formula, space group, functional, result
MoMg3P4, Pmn21, DFT-PBEsol, conventional cell volume 374.2 Å³; number of formula units Z 2
AlB5N4P2, Amm2, GFN1-xTB (tight binding), volume of the unit cell (Z = 2) 297.0 Å³
InTi2LaC, P4/mmm, DFT (r2SCAN), volume of the conventional unit cell 100.4 Å³; number of atoms in the cell 5
IrV3Ti2, R-3m, BEEF-vdW, "unit cell volume (hexagonal axes, Z = 3) 271.2 Å³; volume per atom 15.07 Å³"
In3Pd2, P-3m1, DFT (r2SCAN), unit cell volume (5 atoms) 99.95 Å³
Mo4WSi3, I4/mcm, DFT (r2SCAN), cell volume V 457.6 Å³; number of atoms in the cell 32; volume per atom 14.30 Å³
UBi3Rb3S8, R-3m, r2SCAN+rVV10, unit cell volume (hexagonal axes) 1350 Å³; number of atoms in the cell 45
Al2IrCoO8, Immm, MACE-MPA-0 (machine-learned potential), volume of the unit cell (Z = 2) 234.8 Å³
BaSr2Zr3O9, Cmmm, WC, unit-cell volume 428.5 Å³; number of formula units Z 2; volume per atom 14.28 Å³
Nb2TiCN2, I4/mmm, HISS, volume of the conventional unit cell 124.2 Å³; number of formula units Z 2
Tl4LiF5, I4/m, r2SCAN+rVV10, unit cell volume (Z = 2) 347.6 Å³
TlLa2F7, Immm, DFT (r2SCAN), unit cell volume (Z = 2) 313.6 Å³
SnZnCs2, Cmcm, hybrid DFT (HSE06), volume of the unit cell (Z = 4) 721.1 Å³
Al3CuNi, P-3m1, DFT (r2SCAN), unit cell volume 139.9 Å³; number of atoms in the cell 10
RuAl, P4/mmm, DFT-PBEsol, volume of the conventional unit cell (2 atoms) 26.36 Å³
AuKS2, Cmcm, DFT-PBEsol, volume of the conventional unit cell 497.1 Å³; number of formula units Z 4; volume per atom 31.07 Å³
ZnHgSTe, R3m, PET-OMat-S (machine-learned potential), unit cell volume (hexagonal axes) 677.2 Å³; number of formula units Z 6; volume per atom 28.22 Å³
TaMg2O3F3, Cm, DFT (r2SCAN), cell volume (18 atoms) 213.8 Å³
monteponite (CdO), -, DFT (r2SCAN), unit-cell volume (8 atoms) 105.5 Å³
NiFe8, I4/mmm, EAM (force field), unit cell volume 207.2 Å³; number of atoms in the cell 18
In4Ti5Ge, P4/mmm, DFT (r2SCAN), unit cell volume (Z = 1) 183.2 Å³; volume per atom 18.32 Å³
HgPb4S2Se3, R3m, AM05, cell volume (hexagonal axes) 1062 Å³; number of formula units Z 3; volume per atom 35.40 Å³
KBiO2, R-3m, MACE-MPA-0 (machine-learned potential), "conventional cell volume (hexagonal axes, Z = 3) 218.6 Å³"
InSc2AlO6, R3, DFT (LDA), conventional cell volume (hexagonal axes) 319.4 Å³; number of formula units Z 3; volume per atom 10.65 Å³
MgBiSbF12, P1, PET-MAD-S 1.6+D3(BJ) (machine-learned potential), unit cell volume (Z = 1) 198.8 Å³
RhSr2O3, Immm, DFT (r2SCAN), unit cell volume (Z = 2) 179.9 Å³
Pb4SSeTe2, C2/m, DFT (LDA), conventional cell volume 468.5 Å³; number of formula units Z 2
zinc blende SiGe, -, GFN1-xTB (tight binding), volume of the conventional unit cell 185.1 Å³; number of formula units Z 4
SnIn5Ni2Sr2, C2, hybrid DFT (HSE06), volume of the conventional unit cell (20 atoms) 489.4 Å³
ZrSe2, P-3m1, optB88-vdW, unit cell volume (3 atoms) 78.12 Å³
PtCe, Cmcm, r2SCAN+rVV10, unit cell volume 189.1 Å³; number of formula units Z 4
Pb2SSe, R-3m, DFT-PBEsol, "unit cell volume (hexagonal axes, 12 atoms) 322.9 Å³; volume per atom 26.91 Å³"